Within PW91, RuPbO3 (space group Pm-3m) (remark: another spin order may be lower) is found to have a magnetic moment per formula unit of 1.2 μB.
NiC2N2S2 (space group C2/m) was studied in HSEsol (remark: other calculations of this phase find no net moment), where its magnetic moment per formula unit equals 2.00 μB.
Within DFT-LDA, MnFe2PtNi8 (space group P4mm) (remark: another spin order may be lower) is found to have a magnetic moment per formula unit of 14.03 μB.
Within DFT (r2SCAN), AlYTeO6 (space group P-31c) is found to have a magnetic moment per formula unit of 0.00 μB.
Within MS2, IrSi3 (space group P63mc) is found to have a magnetic moment per formula unit of 0.00 μB.
CdMgAgTlSe4 (space group P222_1) was studied in DFT (r2SCAN), where its magnetic moment per formula unit equals 0.00 μB.
ScCaGe2 (space group P2_1/m) was studied in DFT (r2SCAN), where its magnetic moment per formula unit equals 0.00 μB.
Within DFT (PBEsol), Ba2MnZn2As2O2 (space group I4/mmm) (remark: other calculations of this phase find no net moment) is found to have a magnetic moment per formula unit of 4.56 μB.
Within DFT (r2SCAN), GaAuCa (space group Pnma) is found to have a magnetic moment per formula unit of 0.00 μB.
Within rSCAN, BaMnSb2 (space group I4/mmm) is found to have a magnetic moment per formula unit of 0.00 μB.
Ti4NiO10 (space group I4_1/a) was studied in DFT (r2SCAN), where its magnetic moment per formula unit equals 0.00 μB.
Pd3Ge (space group Cmcm) was studied in DFT (r2SCAN), where its magnetic moment per formula unit equals 0.00 μB.
NiYb2BaO5 (space group Immm) was studied in PBEsol+SOC (remark: 4f moments left out; other calculations of this phase find no net moment), where its magnetic moment per formula unit equals 1.47 μB.
Within DFT (r2SCAN), V5B2HS (space group I4/mcm) is found to have a magnetic moment per formula unit of 0.00 μB.
V2Ta Laves phase (space group Fd-3m) was studied in rVV10, where its magnetic moment per formula unit equals 0.00 μB.
Pt4FeMn3 (space group P4/mmm) was studied in LAK (remark: not the ground state), where its magnetic moment per formula unit equals 17.26 μB.